Calculated properties

PBEsol+DMFT at 600 K run on MgCdFe₄O₈ [F-43m] finished: DMFT fractional weight of one magnetic ion species in the states at the poorer gap edge = 42 %